Task: estimate the r²SCAN result for Na2InGaSe4 [I-4].
Answer: unit cell volume 454.4 Å³, number of formula units Z 2 and volume per atom 28.40 Å³

Q: What does r²SCAN give for MgTe [P3m1]?
A: The unit cell volume (Z = 6) is 405.6 Å³.

Q: What does GGA-PBE give for alpha-cristobalite O2Si?
A: The unit cell volume (Z = 4) is 184.3 Å³ and the volume per atom is 15.36 Å³.

Task: estimate the PBE+D3 result for AlBNSb [P-6m2].
Answer: unit cell volume (Z = 1) 78.20 Å³

Q: What does r²SCAN give for Mo2S6Sr [C2/m]?
A: The unit cell volume is 426.3 Å³ and the number of formula units Z is 2.

Task: estimate the r²SCAN result for rock-salt CrN.
Answer: unit cell volume (Z = 4) 71.04 Å³

Q: What does HISS give for Ge3P4 [Fd-3m]?
A: The unit cell volume is 1046 Å³ and the number of formula units Z is 8.

Task: estimate the r2SCAN+rVV10 result for MoSeTe [Cm].
Answer: unit cell volume 559.4 Å³ and number of atoms in the cell 24

Task: estimate the r2SCAN+U result for FeF2 [C2/m].
Answer: unit cell volume 218.0 Å³, number of formula units Z 6 and volume per atom 12.11 Å³

Q: What does r²SCAN give for hexagonal Ni3Sn?
A: The unit cell volume (8 atoms) is 100.3 Å³.

Q: What does PET-OMat-S (machine-learned potential) give for Sc2GaAlN4 [R3m]?
A: The unit cell volume (hexagonal axes) is 247.7 Å³ and the number of atoms in the cell is 24.

Task: estimate the MACE-MPA-0 (machine-learned potential) result for CHf6N5 [C2/m].
Answer: unit cell volume (Z = 2) 281.7 Å³

Q: What does GGA-PBE give for CrO6W [Cmm2]?
A: The unit cell volume is 436.0 Å³, the number of atoms in the cell is 32 and the volume per atom is 13.62 Å³.

Task: estimate the r²SCAN result for Rh4SiAs3 [Pm].
Answer: unit cell volume (8 atoms) 121.0 Å³

Q: What does GGA-PBEsol give for GaTl2Zr [I4/mmm]?
A: The unit cell volume is 170.0 Å³, the number of formula units Z is 2 and the volume per atom is 21.25 Å³.

Q: What does r2SCAN+U give for Ag4Co3IrO8 [R-3m]?
A: The unit cell volume (hexagonal axes) is 551.5 Å³, the number of formula units Z is 3 and the volume per atom is 11.49 Å³.